DFT results

| Compound | Symmetry | Case | Functional | Result |
|---|---|---|---|---|
| Y2Hf2N3 | C2/m, monoclinic | - | r2SCAN meta-GGA | crystallographic density D_x 9.03 g/cm^3; decomposition energy ΔE_d (compound minus competing phases) 45 meV atom⁻¹; atomisation energy per atom 6.72 eV atom⁻¹; density of states at the Fermi level 0.29 per eV per atom |
| Se0.5Ge0.36As0.14 glass | - | - | a learned potential | dens. 4.476 g/cm^3; number density 35.409 atoms/nm³; mean coordination number 2.880 |
| Cs2Ni3Se4 | Ibam, orthorhombic | - | r2SCAN meta-GGA | crystallographic density D_x 5.37 g/cm^3; decomposition energy ΔE_d (compound minus competing phases) 87 meV atom⁻¹; atomisation energy per atom 3.52 eV atom⁻¹ |
| Ca3SiO4I2 | P-1 | - | r2SCAN+rVV10 | crystallographic density D_x 3.88 g/cm^3; decomposition energy ΔE_d (compound minus competing phases) 18 meV atom⁻¹; atomisation energy per atom 5.47 eV atom⁻¹ |
| Fe4Rh3Ir9 | Pm-3n, cubic | - | r2SCAN meta-GGA | crystallographic density D_x 17.15 g/cm^3; decomposition energy ΔE_d (compound minus competing phases) 28 meV atom⁻¹; atomisation energy per atom 6.29 eV atom⁻¹; density of states at the Fermi level 0.89 per eV per atom |
| RaOs2O6 | P-1, triclinic | - | r2SCAN meta-GGA | crystallographic density D_x 10.00 g/cm^3; atomisation energy per atom 5.52 eV atom⁻¹ |
| TlAuS2 | P4/mbm, tetragonal | - | r2SCAN meta-GGA | crystallographic density D_x 7.67 g/cm^3; decomposition energy ΔE_d (compound minus competing phases) 12 meV atom⁻¹; atomisation energy per atom 3.10 eV atom⁻¹ |
| Er2Ga3N5 | Pca21 | no spin | r2SCAN meta-GGA | crystallographic density D_x 7.87 g/cm^3 |